Simulation summary

crystal, space group, theory, remark, result
BaRu2Ge2, Fddd, DFT (PBEsol), -, volume of the conventional unit cell (Z = 8) 841.2 Å³; volume per atom 21.03 Å³
Na₂KRbSeS, Imm2, vdW-DF2, -, unit-cell volume 716.5 Å³; number of formula units Z 4
Pb₄MgCs₂, Cmc2₁, DFT (PBE), -, volume of the unit cell 1373 Å³; number of formula units Z 4; volume per atom 49.03 Å³
B₂O₃, P6₁, DFT (r2SCAN), -, cell volume V (30 atoms) 215.7 Å³
Ga₂InBP₄, Cm, r²SCAN+D3(BJ)-ATM+SOC, -, unit cell volume 303.6 Å³; number of atoms in the cell 16; volume per atom 18.97 Å³
Mn5GaAl4, P4/mmm, DFT (r2SCAN), -, volume of the conventional unit cell 138.7 Å³; number of atoms in the cell 10; volume per atom 13.87 Å³
SrCa2Ga3Ge3H3, R3, SevenNet-0+D3(BJ) (machine-learned potential), -, volume of the unit cell (hexagonal axes) 630.9 Å³; number of atoms in the cell 36
NiY₇S₅, Cmcm, DFT (r2SCAN), -, conventional cell volume (52 atoms) 1159 Å³; volume per atom 22.29 Å³
YSb2O4Br, P4/mmm, DFT (r2SCAN), -, unit cell volume 130.5 Å³; number of formula units Z 1; volume per atom 16.31 Å³
LuAu2Zn, Fm-3m, DFT (r2SCAN), -, unit cell volume 297.9 Å³; number of atoms in the cell 16
rock-salt NaBr, Fm-3m, AM05, -, volume of the conventional unit cell 217.7 Å³; number of formula units Z 4
CaGeP₂O₈, C2/c, DFT (r2SCAN), -, volume of the unit cell 553.9 Å³; number of atoms in the cell 48
PdSe, P4₂/mmc, DFT (PBEsol), -, unit-cell volume 85.50 Å³; number of formula units Z 2
In₂Ni, Fm3̄m, BLYP, -, unit-cell volume (12 atoms) 261.0 Å³
InMg, Fd3̄m, DFT (r2SCAN), -, volume of the conventional unit cell (32 atoms) 750.1 Å³
Ga6AlN3Sb4, Imm2, DFT (r2SCAN), -, unit-cell volume 564.8 Å³; number of atoms in the cell 28; volume per atom 20.17 Å³
ZrNbFe2P2, Pmn21, DFT (r2SCAN), -, unit-cell volume (Z = 2) 158.1 Å³
In₃Mg, I4/mmm, PET-OMAD-S (machine-learned potential), -, conventional cell volume (8 atoms) 191.2 Å³
Nb₂Ta₃CN₄, P3m1, hybrid DFT (HSE06), -, unit-cell volume (10 atoms) 108.0 Å³
Ga2AlBi3, I-4m2, MACE-MPA-0 (machine-learned potential), -, unit-cell volume (12 atoms) 392.8 Å³; volume per atom 32.73 Å³
AgBiVO4, P4322, PBE+U, -, cell volume V (Z = 4) 416.4 Å³
FeMnLaGe₂, I4̄m2, DFT (PBE), doubtful, unit-cell volume 180.9 Å³; number of formula units Z 2; volume per atom 18.09 Å³
Chevrel-phase Mo₆TlS₈, -, DFT (r2SCAN), -, unit-cell volume (hexagonal axes) 887.4 Å³; number of atoms in the cell 45; volume per atom 19.72 Å³
Al₃CuNiIr, Cmcm, DFT (r2SCAN), -, volume of the unit cell (Z = 4) 313.8 Å³
ZrGeO₄, I4₁/a, DFT (LDA), -, cell volume V (Z = 4) 242.9 Å³; volume per atom 10.12 Å³
tetrarooseveltite (BiAsO₄), -, WC, -, volume of the conventional unit cell 309.8 Å³; number of atoms in the cell 24
NaKRbSb, P6₃mc, DFT (PBEsol), -, conventional cell volume 307.1 Å³; number of formula units Z 2
AgCd2GaTe4, Pmn21, SG4, -, unit cell volume 511.6 Å³; number of atoms in the cell 16
Mn, R3̄m, DFT (PBEsol), -, "volume of the conventional unit cell (hexagonal axes, 9 atoms) 92.94 Å³; volume per atom 10.33 Å³"
Rh₆V₂B, Fm3̄m, DFT (r2SCAN), -, conventional cell volume 472.7 Å³; number of formula units Z 4
Rb2VBr5, I4mm, SevenNet-l3i5 (machine-learned potential), -, unit-cell volume (16 atoms) 612.3 Å³; volume per atom 38.27 Å³
Ga₂In₄Sb₃As₃, P4̄m2, PET-MAD-S 1.6 (machine-learned potential), -, unit-cell volume 355.1 Å³; number of formula units Z 1